- MgP8N14 (space group Cmcm): DFT-r2SCAN electron effective mass m* 0.67 m₀